Computed values

r2SCAN run on Ti3Ni4Zn (space group R-3m, rhombohedral) finished: imaginary part of the interband dielectric function at 3 eV = 20, imaginary part of the interband dielectric function at 5 eV = 7.3
r2SCAN+rVV10 run on Na3Sb(0001)/MoO3(100) interface finished: ideal work of separation (W_sep) = 1.00 J/m², shortest film–substrate distance = 2.30 Å, dipole-induced potential shift at the interface = -3.63 eV
r2SCAN run on ZnMoO4 (space group P21/c) finished: band gap pressure coefficient = -45.0 meV/GPa, calculated V(dE_g/dV) = 2.35 eV, calculated rate of change of the minimum vertical gap with the natural logarithm of volume = 2.23 eV, B = 52.2 GPa
rVV10 run on ZrS2 (space group R-3m) finished: calculated band gap E_g = 0.88 eV; vs measured: ZrS2 (1T, P-3m1): band gap 1.68 eV
r2SCAN run on Ca2GeB2O7 (space group P-42_1m, tetragonal) finished: average net Bader charge per Ca atom = 1.63 e, average net Bader charge per Ge atom = 2.50 e, average net Bader charge per B atom = 2.42 e, average net Bader charge per O atom = -1.52 e
r2SCAN run on ZnTi6N4 (space group Cmcm, orthorhombic) finished: PDOS(E_F) of zinc 3d orbitals per eV per atom of Zn = 0.029, PDOS(E_F) of titanium 3d orbitals per eV per atom of Ti = 0.77, PDOS(E_F) of nitrogen 2p orbitals per eV per atom of N = 0.056
r2SCAN run on B2 PdAl, substitutional hafnium on the palladium site, 6.25% Hf finished: density of states N(E) averaged over approximately E_F ± 0.4 eV = 0.404 states/eV per atom
r2SCAN+rVV10 run on C5H11Cl3GaN (space group P-1, triclinic) finished: VB1–VB2 splitting = 0.00 eV
r2SCAN+rVV10 run on RbK2NpS4 (space group P2/m) finished: shortest Np–S bond length = 2.49 Å, shortest K–S bond length = 3.05 Å, shortest Rb–S bond length = 3.17 Å
r2SCAN run on Mg2AgSn (space group P2_1/m, monoclinic) finished: formation energy per atom = -0.13 eV/atom
r2SCAN+rVV10 run on C22H18CuN2O18Yb2 (space group P-1, triclinic) finished: spontaneous magnetization = 0.019 T
HSE06+D3 run on BaZnF4 (space group Cmc21) finished: bulk modulus B_0 = 63 GPa
HSE06 run on K4Ba10CuNb15O50 (space group P2/m, monoclinic) finished: calculated band gap E_g = 1.84 eV
r2SCAN run on Mo3PdN (space group Pm-3m, cubic) finished: density of electronic states at ε_F = 0.72 per eV per atom
G₀W₀@PBE run on SrBi2Nb2O9 (space group Cmc21), on the r2SCAN structure finished: calculated band gap E_g = 3.91 eV; vs measured: band gap 3.43 eV (orthorhombic)
r2SCAN run on SrCoIn5 (space group P4/mmm) finished: magnitude of C_Q(Co) = 0.768 MHz, Co NQR frequency ν_NQR (highest line) = 0.164 MHz
HSE06 run on Ba2InAsS5 (space group Cmc2_1, orthorhombic) finished: optical dielectric constant = 6.37, refractive index n = 2.52, double refraction = 0.423, reflectance R (hν < E_g) = 0.187, electronic contribution to the polarizability = 35.5 Å³ per formula unit
r2SCAN+rVV10 run on Cs2BH4 (space group P21/m) finished: number of electrons outside the atoms per formula unit = 0.26
r2SCAN run on CuAuSb (space group F-43m) finished: calculated energy gap including spin-orbit interaction = 0.00 eV
r2SCAN run on CuRh3O6 (space group Cmmm, orthorhombic) finished: mean atomic volume = 10.9 A^3/atom
r2SCAN run on Sr3PoO6 (space group P2_1/c, monoclinic), element: O finished: E_f(V_O) at the surface = 0.82 eV
r2SCAN+rVV10 run on Pd(110)/Ba2ZnAs2(010) interface (remark: this method failed a lab check: work of separation) finished: ideal work of separation (W_sep) = 2.11 J/m²
r2SCAN+rVV10 run on KNa2Mg2H7 (space group I4/mmm, tetragonal) finished: hole effective mass m_h* in the (001) plane = 1.4 m_0, hole mass parallel to the c-axis = 0.89 m_0
r2SCAN run on Cr2GeB (space group P6_3/mmc, hexagonal) finished: modulus of elasticity in shear = 98 GPa, tensile modulus = 243 GPa